Within DFT-r2SCAN, Ga2S5Sr2 [Pbca] is found to have a distance to the next valence band of 0.00 eV.

Within DFT-r2SCAN, BaCaN3Re [P63/mmc] is found to have a distance to the next valence band of 0.00 eV.

Within DFT-r2SCAN, PtGe3P2 [P1] is found to have a distance to the next valence band of 0.25 eV.

Within r2SCAN+rVV10, Cl7Cs2RbSr2 [I4/mmm] is found to have a distance to the next valence band of 0.00 eV.

CsO4RbSb2 [C2] was studied in DFT-r2SCAN, where its distance to the next valence band equals 0.96 eV.

LaNbO6Ti [Pna21] was studied in DFT-r2SCAN, where its distance to the next valence band equals 0.00 eV.

Within r2SCAN+rVV10, C16H13NO2S [Cc] is found to have a distance to the next valence band of 0.00 eV.

AsSe3Sr [P21/c] was studied in r2SCAN+rVV10, where its distance to the next valence band equals 0.00 eV.